First-principles data

## LaMg7Ag5 (Imm2)
DFT (r2SCAN) results
shear modulus of elasticity: 22.9 GPa
Young's modulus: 60.8 GPa
Poisson's ratio ν: 0.33
mass density: 5.22 g/cm³
bulk modulus: 59.6 GPa
A^U: 0.97

## Y3NiRh2 (P-3m1)
DFT (r2SCAN) results
shear modulus of elasticity: 38.6 GPa
Young's modulus: 103 GPa
Poisson's ratio ν: 0.34
mass density: 7.45 g/cm³
bulk modulus: 105 GPa

## CuSbTe₂ (No. 62)
r²SCAN+rVV10 results
shear modulus of elasticity: 22.1 GPa
Young's modulus: 56.1 GPa
Poisson's ratio ν: 0.27
mass density: 6.40 g/cm³
bulk modulus: 41.1 GPa
A^U: 0.18

## holmium cobalt silicide HoCoSi₂ (No. 63)
DFT (r2SCAN) results
shear modulus of elasticity: 65.5 GPa
Young's modulus: 170 GPa
Poisson's ratio ν: 0.29
mass density: 7.33 g/cm³
bulk modulus: 135 GPa
A^U: 0.20

## orthorhombic Y₂TiO₅
DFT (r2SCAN) results
shear modulus of elasticity: 71.5 GPa
Young's modulus: 185 GPa
Poisson's ratio ν: 0.29
mass density: 4.74 g/cm³
bulk modulus: 147 GPa
A^U: 0.22

## intermetallic ScRh₃Zn₂ (No. 164)
DFT (r2SCAN) results
shear modulus of elasticity: 71.8 GPa
Young's modulus: 190 GPa
Poisson's ratio ν: 0.32
mass density: 9.42 g/cm³
bulk modulus: 177 GPa
A^U: 0.33

## potassium cobalt oxide K₆Co₂O₇ (No. 14)
r²SCAN+U results
shear modulus of elasticity: 19.1 GPa
Young's modulus: 49.2 GPa
Poisson's ratio ν: 0.29
mass density: 2.84 g/cm³
bulk modulus: 38.5 GPa
A^U: 0.10

## TaS2 (P63/mmc)
DFT (r2SCAN) results
shear modulus of elasticity: 25 GPa
Young's modulus: 61 GPa

## intermetallic HfTaFe₂ (No. 123)
DFT (r2SCAN) results
shear modulus of elasticity: 77.3 GPa
Young's modulus: 203 GPa
Poisson's ratio ν: 0.32
mass density: 13.1 g/cm³
bulk modulus: 185 GPa
A^U: 0.34

## intermetallic TiRh₃Al₂ (No. 12)
DFT (r2SCAN) results
shear modulus of elasticity: 98 GPa
Young's modulus: 255 GPa

## C7H12Cl6N6O6 (C2)
r²SCAN+rVV10 results
shear modulus of elasticity: 8.3 GPa
Young's modulus: 21.7 GPa
Poisson's ratio ν: 0.31
mass density: 1.90 g/cm³
bulk modulus: 16.3 GPa
A^U: 4.8

## C₈H₈N₂S (No. 2)
r²SCAN+rVV10 results
shear modulus of elasticity: 5.9 GPa
Young's modulus: 15.2 GPa
Poisson's ratio ν: 0.28
mass density: 1.46 g/cm³
bulk modulus: 10.9 GPa
A^U: 5.5